DFT-r2SCAN predicts that La2O(CN2)2 in No. 15 (remark: without LO-TO splitting) has a maximum zone-center phonon frequency (no LO-TO splitting) of 2048 cm^-1.